{"compound": "Mg₃Bi₂ (magnesium bismuthide)", "space_group": "C2/m", "method": "DFT-PBEsol", "cell parameter a [Å]": 8.044, "b-axis lattice constant [Å]": 4.667, "unit-cell parameter c [Å]": 7.334, "ρ [g/cm3]": 5.921, "average distance from each atom to its closest neighbor [Å]": 2.954, "mean separation ⟨d⟩ between bismuth and its 7 closest neighbors [Å]": 3.019, "experiment": "Mg3Bi2 (P-3m1): density = 5.945 g/cm³ (298 K)"}
{"compound": "spinel zinc chromite", "method": "r2SCAN+U", "total magnetic moment per atom [μB/atom]": 0.00}
{"compound": "NiF₃ (nickel trifluoride)", "space_group": "P312", "method": "DFT-r2SCAN", "enthalpy of formation [eV/atom]": -1.92}
{"compound": "GaAlTe₂", "space_group": "P6₃mc", "method": "r2SCAN+D4", "enthalpy of formation [eV/atom]": -0.44}